Simulation summary

crystal	space group	case	theory	remark	result
CoGeIrO6	P-31c	-	r2SCAN+U shifted to the HSE06 gap	-	calculated absorption onset relative to the band gap 0.12 eV; direct absorption onset at α = 10 μm⁻¹ 1.58 eV; absorption coefficient at 589 nm from direct transitions 49 per μm; theoretical maximum power conversion efficiency of a 0.5 μm thick solar cell from direct absorption 28.9 %
CSiSn6	P3m1	+0.75% isotropic strain within the (0001) plane	DFT (PBEsol)	-	mean density of states in a window of roughly ±0.2 eV centred on E_F 0.311 states/eV per atom; total energy per atom referenced to zero strain 0.926 meV/atom; average in-plane stress (σ_xx + σ_yy)/2 (tensile > 0) 0.697 GPa
C12H8O4	P-1	-	r2SCAN+rVV10	-	H–O nearest-neighbor distance 1.01 Å; C–H nearest-neighbor distance 1.08 Å; C–O nearest-neighbor distance 1.23 Å; C–C nearest-neighbor distance 1.37 Å
I8In2NaRb	P-3	-	r2SCAN+rVV10	-	n(Rb 4p) per atom summed over filled states 6.0; normalized first moment of the occupied Rb 4p projected density of states about the VBM -10.31 eV; n(In 5s) per atom summed over filled states 1.0; normalized first moment of the occupied In 5s projected density of states about the VBM -5.60 eV; n(In 5p) per atom summed over filled states 1.6; n(I 5p) per atom summed over filled states 5.3
Zn2ZrTiN4	P2/m	-	DFT (r2SCAN)	-	ΔH_f -0.96 eV per atom
Hf3Zr7	Immm	-	DFT (r2SCAN)	-	hyperbolic spectral bandwidth Δ(ħω) 0.00 eV; average imaginary part of the interband relative permittivity (800–2500 nm) 43
CH10BN3	I41/amd	-	r2SCAN+rVV10	-	distance to the convex hull 251 meV/atom; E_coh per atom 3.67 eV per atom; mass per unit volume 0.99 g/cm^3
Ca2O3Zn	Immm	n-type conduction	HSE06 + SOC	-	absolute Seebeck coefficient S(T = 300 K) at doping level N = 1e+18 cm⁻³ -366 μV/K; absolute Seebeck coefficient S(T = 300 K) at doping level N = 1e+19 cm⁻³ -179 μV/K; absolute Seebeck coefficient S(T = 300 K) at doping level N = 1e+20 cm⁻³ -53 μV/K
LaScTe2	R-3m	-	r2SCAN+rVV10	-	Re ε_r at 633 nm wavelength 0.03; Im(ε) at 633 nm 3.2
BaLiO3Y	Cmcm	-	DFT (r2SCAN)	-	principal EFG component V_zz at the Li site -0.092 ×10²¹ V/m²; electric field gradient asymmetry η at the lithium nucleus 0.07; modulus of the lithium nuclear quadrupole coupling e²Qq/h 0.089 MHz; highest nuclear quadrupole resonance frequency of lithium 0.045 MHz; principal EFG component V_zz at the Ba site 6.79 ×10²¹ V/m²; electric field gradient asymmetry η at the barium nucleus 0.57
CeLi3Sb2	P-3m1	-	LDA+U	-	calculated band-gap energy 0.00 eV
La3N2Sb	Pmmn	-	r2SCAN + SOC	The undoped crystal's own electrons and holes change the coefficient by 10 μV/K or more up to 10¹⁸ per cm³ at 300 K, up to 10¹⁹ at 600 K and up to 10²⁰ at 900 K, and the second set's often at heavier doping and lower temperature too. Those values hang on the gap, and on giving electrons and holes the same relaxation time. r2SCAN usually makes a gap too narrow. HSE06 gives these bands a gap of 0.25 eV	intrinsic S at room temperature (DOS scattering model) -173 μV/K; intrinsic S at T = 600 K (DOS scattering model) -75 μV/K; intrinsic S at T = 900 K (DOS scattering model) -33 μV/K
GaGdRh	P-62m	-	MACE-MPA-0 (machine-learned potential)	-	atomic volume 19.6 Å3/atom
CrZn7	Fm-3m	-	DFT (r2SCAN)	metallic, and in good metals electrons carry most of the heat	K/μ 2.11; longitudinal speed of sound 4.45 km/s; transverse sound velocity 2.40 km/s; average sound speed v_avg 2.68 km/s; T_D 329 K; glass limit of κ_lat 0.88 W m⁻¹ K⁻¹
BaIn2Pt2	I4/mmm	under an applied pressure of 3 GPa	AM05	-	mean density of states in a window of roughly ±0.2 eV centred on E_F 0.571 states/eV per atom
YAg2In2	I4/mmm	-	DFT (r2SCAN)	-	atomic volume 23.0 Å3/atom
LaAlWO6	P312	-	DFT (r2SCAN)	doubtful	harmonic mean of the directional hole effective masses 1.595 mₑ
Au3Tm	I4/mmm	-	DFT (LDA)	-	mass per unit volume 17.44 g/cm^3; decomposition energy ΔE_d (compound minus competing phases) 47 meV/atom; electronic density of states at the Fermi level N(E_F) 0.38 per eV per atom
CuKNa4O2Se	P4/mmm	uniaxial strain ε = -1.5% along [001]	DFT (r2SCAN)	-	unit cell dimension a 4.637 Å; c-axis length 8.581 Å; mass per unit volume 2.750 g/cm^3; average nearest-neighbor distance ⟨d_NN⟩ 2.265 Å; smallest first-neighbour distance of copper 1.772 Å; longest center-to-vertex distance in the Cu coordination polyhedron 1.772 Å
Ba9Sn3N2	P-3m1	(10-10) surface, ending in 2 Ba over SnN	DFT (r2SCAN)	-	workfunction 2.16 eV
Nb2PtTa5	C2/m	-	DFT (r2SCAN)	metallic, and in good metals electrons carry most of the heat	K/μ 3.01; longitudinal speed of sound 4.44 km/s; transverse sound velocity 2.13 km/s; average sound speed v_avg 2.39 km/s; T_D 274 K; glass limit of κ_lat 0.72 W m⁻¹ K⁻¹
Ba2GeS4(010)	Pnma	S-terminated, with Ba2GeS2 beneath	r2SCAN+rVV10	-	surface energy σ 0.48 J/m^2
Al3Ga2Hg3Pd	P-62m	lattice fixed to that of Mg3PdGa2Al3	hybrid DFT (HSE06)	-	calculated band-gap energy 0.00 eV
Hf5N7Zr2	I4/mmm	Pb at the Hf position (site 1 of 3), 10% Pb doping	r2SCAN+SOC	-	mean density of states in a window of roughly ±0.4 eV centred on E_F 0.299 states/eV per atom
Ca5S4Se	C2/m	Li at the Ca position, on the 4i (0.4, 0, 0.6) site	r2SCAN with HSE06 band edges	further charges may be stable	zero-phonon line energy E_ZPL for capture of an electron by the defect with charge 0 2.67 eV; lattice relaxation energy for electron capture by the 0 charge state 0.51 eV; average phonon energy for electron capture in charge state 0 27 meV; lower bound to the Huang-Rhys S factor for electron capture at a centre in charge state 0 18.8; classical NMP barrier (e⁻ capture, initial charge state 0) 2.27 eV; emission maximum assuming radiative electron capture by a center of charge 0 2.16 eV
amorphous zirconium silicon yttrium oxide (Zr0.61Si0.29Y0.1O1.95)	-	-	r2SCAN+rVV10	a learned potential made the glass	dielectric constant (electronic part) 3.81; static dielectric constant (electronic + ionic) 15.6
Sc3Nb3Os8Sn2	Pm-3m	-	r2SCAN+rVV10	-	ΔH_f -0.34 eV per atom
elpasolite F6FeKRb2(110)	-	terminated by 2 F, with Rb2KFeF2 beneath, from the bulk band edges	r2SCAN+U	-	surface IP 7.19 eV
In4MgS8Sn	R3m	-	DFT (r2SCAN)	-	mean on-site interatomic force constant (IFC) for Mg 84 N/m; mean on-site interatomic force constant (IFC) for In 110 N/m; mean on-site interatomic force constant (IFC) for Sn 97 N/m; mean on-site interatomic force constant (IFC) for S 100 N/m
F12LiNa3Ti2	P-421c	-	DFT (r2SCAN)	-	distance to the convex hull 0.0 meV/atom; E_coh per atom 4.85 eV per atom; mass per unit volume 2.85 g/cm^3
germanium disulphide (GeS2)	I-42d	start: r²SCAN	derived from DFT (r2SCAN)	-	E_g (r2SCAN starting point of G0W0) 3.01 eV
CoIr2Te6	C2/m	-	r2SCAN + SOC	-	Co orbital moment for magnetization along the b axis 0.059 Bohr magnetons; Ir orbital moment for magnetization along the b axis 0.006 Bohr magnetons